Calculated properties

orthorhombic AlZn2Sr (#63) | r2SCAN meta-GGA | CIE 1976 lightness 78 | CIELAB a* (+ red, − green) 1 | CIELAB b* -5 | chroma C* 5
rhombohedral CdCN2 (#166), indium-on-cadmium substitution, reservoirs: phases into which the host would decompose | r2SCAN with HSE06 band edges | energy of defect formation with the Fermi level at the gap centre 0.07 eV
La12SnSi5 (Immm) | r2SCAN meta-GGA | Sn 5p orbital occupancy per atom 3.1 | Sn 5p-band center vs. E_F (occupied states) -1.62 eV | Si 3p orbital occupancy per atom 2.8 | Si 3p-band center vs. E_F (occupied states) -2.16 eV
orthorhombic UPbLiS4 (#74) | r2SCAN meta-GGA | mean Bader charge on lithium atoms 0.91 e | mean Bader charge on lead atoms 1.15 e | mean Bader charge on uranium atoms 2.19 e | mean Bader charge on sulfur atoms -1.06 e
Mg4Pt5Al (P4/mmm) | v2-sregTM | calculated electronic band gap 0.00 eV
In0.875Ga0.125As/InP on In0.75Al0.25As(001) | HSE06 + SOC | conduction band offset of InP with respect to In0.875Ga0.125As 0.466 eV | valence band offset of In0.875Ga0.125As with respect to InP 0.389 eV | calculated energy gap of In0.875Ga0.125As 0.353 eV | calculated energy gap of InP 1.21 eV
orthorhombic BaNO3Cl (#62) | r2SCAN meta-GGA | Ba RMS displacement per axis at 298 K 0.120 Å | N RMS displacement per axis at 298 K 0.121 Å | Cl RMS displacement per axis at 298 K 0.125 Å | O RMS displacement per axis at 298 K 0.155 Å
monoclinic MnMg4Se5 (#8) | r2SCAN meta-GGA | mean local plus induced spin moment per Mn atom 4.95 Bohr magnetons
Pu2C2Br (C2/c) | r2SCAN meta-GGA | atomic volume 19.2 Å^3/atom
triclinic Ga2ZnSTe2Se (#1), +1.6% (100) biaxial strain, out-of-plane dimension fixed | rev-vdW-DF2 | elastic strain energy 3.700 meV/atom | ⟨σ_∥⟩ (tension positive) 1.367 GPa
monoclinic Al3In3As4P2 (#8) | r2SCAN meta-GGA | atomic volume 24.6 Å^3/atom
Sr3YRhO6 (R-3c) | r2SCAN meta-GGA | calculated electronic band gap 2.63 eV